First-principles data

Compound  Space group  Case  Functional  Remark  Result
Al3GaSb2As2  P-4m2  hydrogen interstitial defect (H_{i})  r²SCAN+rVV10, against HSE06's band edges  -  distance of the deepest charge transition level from the closer band edge 0.25 eV; donor ionization energy 0.95 eV; energy of the defect's acceptor level (E_VBM = 0) 0.25 eV; E_f(H_i⁺, E_F = E_VBM) 1.59 eV
rhombohedral Al4C3  R-3m  boron-on-carbon substitution (B_{C})  a hydrogen-like model (on r²SCAN+rVV10's band mass)  a hydrogen-like estimate  distance of the deepest charge transition level from the closer band edge 0.09 eV; acceptor transition level of the dopant relative to the valence-band maximum 0.09 eV